* Ba2 Ca1 Cu1 F14 V2 (C2/c): r2SCAN+U elastic stiffness C44 29.7 GPa, elastic stiffness C55 24.3 GPa, elastic stiffness C66 32.6 GPa, elastic stiffness C15 -1.8 GPa, elastic stiffness C25 -3.4 GPa, elastic stiffness C35 1.5 GPa
* Sr3P6O6N8 (P-3), N vacancy, site 6g at 0.03 0.33 0.39, in equilibrium with the phases into which the crystal would decompose: r2SCAN with HSE06 band edges (remark: further charges may be stable) defect formation energy with EF halfway between the VBM and CBM 2.21 eV
* Mo1 S10 Ta4 (Cm): r2SCAN+rVV10 net spin moment 0.1 μ_B/atom
* Mo3 V1 W2 (Cmmm): r²SCAN ε1 at 633 nm -0.94, imaginary part of the dielectric constant at a wavelength of 633 nm 27
* O2 Pd1 Rh1 (R-3m): r²SCAN Pd 4d partial density of states at the Fermi level per eV per Pd atom 0.32, Rh 4d partial density of states at the Fermi level per eV per Rh atom 0.063, O 2p partial density of states at the Fermi level per eV per O atom 0.039
* ilmenite-type ZnTiO3 (R-3), N incorporated on the O sublattice, in the growth that favours it most: r2SCAN with HSE06 band edges (remark: further charges may be stable) defect formation energy at the valence band maximum (q = +3) -2.14 eV, defect formation energy at the valence band maximum (q = +1) 1.15 eV, defect formation energy at the valence band maximum (q = 0) 2.74 eV, defect formation energy at the valence band maximum (q = -1) 4.55 eV
* Co2Si (001) (Pnma)/NbAs (001) (I41md) junction: r2SCAN+rVV10 shortest interfacial contact distance 2.39 Å
* glassy 69.5Al2O3–30.5BaO (mol%): r2SCAN with HSE06's shift (remark: a learned potential made the glass) calculated band gap energy by the Tauc method 5.66 eV, index of refraction at 633 nm 1.696
* La4 O12 Zr3 (P-1): r²SCAN bulk-to-shear modulus ratio 2.47, compressional wave velocity 6.17 km s⁻¹, shear wave velocity 3.16 km s⁻¹, Debye sound velocity vD 3.54 km s⁻¹, Debye temperature 430 K, minimum lattice thermal conductivity κ_min 1.2 W m⁻¹ K⁻¹
* O3 Sr1 Te1(10-1) (P21/c), terminated by O over O and O: r²SCAN position of filled surface states above the valence band edge 0.37 eV, azimuthally averaged tensile surface stress 0.3 N/m
* Ir2 Ta3 Ti3 (R32): r²SCAN shear elastic modulus 93.7 GPa, Young's modulus (Y) 246 GPa, transverse contraction ratio 0.31, theoretical density 13.7 g/cm3, bulk modulus B 220 GPa, A^U 0.30
* Ni2 P1 (P-62m): rVV10 cell length a 5.916 Å, lattice parameter c 3.399 Å [experimental value: a = 5.862, c = 3.367 Å (hexagonal)]
* BaF2 (111) (Fm-3m)/BaSe3 (101) (P-421m) heterojunction, coincidence cell 2: r2SCAN+rVV10 with HSE06 band edges VBM of BaF2 relative to BaSe3 -4.25 eV, CBM of BaF2 relative to BaSe3 2.73 eV
* Al1 Cu1 S1 Te1 (Cc), temperature: 600, bands: hse06, doping: 19: Boltzmann transport at a constant relaxation time (r2SCAN's bands fitted to HSE06's, with spin-orbit coupling) n-type Seebeck coefficient S (10¹⁹ cm⁻³, 600 K, CRTA) -394 uV/K, conductivity mass of electrons (n = 10¹⁹ cm⁻³, T = 600 K) 0.44 m0, electron Fermi-surface complexity factor (carrier density 10¹⁹ cm⁻³, T = 600 K) 3.8, n-type PF_max (600 K, τ = 10 fs) 29.6 μW/(cm K²), (S²σ)_max for electron doping along the highest-PF axis (CRTA, τ = 10 fs, T = 600 K) 30.9 μW/(cm K²), thermoelectric power factor (PF) anisotropy ratio, best/worst axis, with electron doping optimized for the best axis (T = 600 K) 1.1
* MgNb2Ir3 (P4/mmm), (110) surface, 6.2 Å film: HSE03 density of states N(E) averaged over approximately EF ± 0.2 eV 0.561 states/eV per atom
* Ag1 Al1 Cr4 S8 (F-43m): r2SCAN and PBEsol+U position of the strongest infrared absorption band 397 1/cm, maximum IR mode intensity 1983 km/mol, combined IR intensity of all vibrational modes 4216 km/mol, highest polar longitudinal optical phonon frequency 419 1/cm